DFT results

Ni3InSnS2 in R-3m by DFT (PBEsol) => volume of the conventional unit cell (hexagonal axes) 327.1 Å³, number of atoms in the cell 21, volume per atom 15.58 Å³
orthorhombic MgCdAgCu in F222 by HSE06 hybrid DFT => volume of the conventional unit cell (Z = 4) 278.0 Å³
orthorhombic Al3P2As in Pmm2 by DFT (PBE) => volume of the conventional unit cell 260.5 Å³, number of atoms in the cell 12, volume per atom 21.71 Å³
Mg2(PO4)(OH)·3H2O in P21/c by r2SCAN meta-GGA => volume of the conventional unit cell (72 atoms) 612.7 Å³, volume per atom 8.510 Å³
SrCa2Si in P4/mmm by PET-OMat-S (machine-learned potential) => volume of the conventional unit cell 138.5 Å³, number of atoms in the cell 4
monoclinic Mg4Cu3Ge in C2/m by PET-OMat-S (machine-learned potential) => volume of the conventional unit cell (16 atoms) 262.1 Å³, volume per atom 16.38 Å³
tetragonal ThCuPO in P4/nmm by r2SCAN meta-GGA => volume of the conventional unit cell (Z = 2) 125.8 Å³
tetragonal zinc cyanamide in I-42d by DFT (PBEsol) => volume of the conventional unit cell 416.4 Å³, number of atoms in the cell 32
hexagonal Hf4AlC2Se in P-6m2 by DFT (PBEsol) => volume of the conventional unit cell (Z = 1) 127.1 Å³
Tm4CdHgS8 in F-43m by MACE-MPA-0 (machine-learned potential) => volume of the conventional unit cell 1415 Å³, number of formula units Z 4
tetragonal SrCuZnGe2 in I-4m2 by r2SCAN+SOC => volume of the conventional unit cell (Z = 2) 191.6 Å³, volume per atom 19.16 Å³
triclinic TcCCl7 in P-1 by r2SCAN+rVV10 => volume of the conventional unit cell (18 atoms) 427.5 Å³
GaAl6Sb4As3 in R3m by DFT (PBEsol) => volume of the conventional unit cell (hexagonal axes, Z = 3) 1104 Å³, volume per atom 26.30 Å³
orthorhombic MnAu14In in Amm2 by r2SCAN meta-GGA => volume of the conventional unit cell 566.4 Å³, number of atoms in the cell 32, volume per atom 17.70 Å³
NaY3Zn2Bi4 in P63/mmc by r2SCAN meta-GGA => volume of the conventional unit cell (20 atoms) 554.4 Å³
tetragonal Nb4Au in I4/m by r2SCAN+SOC => volume of the conventional unit cell 178.7 Å³, number of atoms in the cell 10
monoclinic Cs2Fe(SO4)F2 in P2_1 by r2SCAN+U => volume of the conventional unit cell (20 atoms) 393.2 Å³
monoclinic Sc4InN5 in C2/m by PET-MAD-S 1.6 (machine-learned potential) => volume of the conventional unit cell 231.2 Å³, number of atoms in the cell 20
orthorhombic CoCu2Al2 in Imm2 by DFT (PBEsol) => volume of the conventional unit cell (10 atoms) 123.0 Å³
InGaSe in P3m1 by r2SCAN+rVV10 => volume of the conventional unit cell 153.8 Å³, number of atoms in the cell 6, volume per atom 25.64 Å³
tetragonal MgTaCo4Ga2 in P4/mmm by DFT (PBEsol) => volume of the conventional unit cell 99.57 Å³, number of atoms in the cell 8
tetragonal BaMgGa2Al in I-4m2 by r2SCAN meta-GGA => volume of the conventional unit cell (10 atoms) 238.5 Å³
wurtzite MgO in P63mc by PW91 => volume of the conventional unit cell (4 atoms) 49.36 Å³
trigonal Zn6Se5Te in P3m1 by SevenNet-0 (machine-learned potential) => volume of the conventional unit cell 295.4 Å³, number of atoms in the cell 12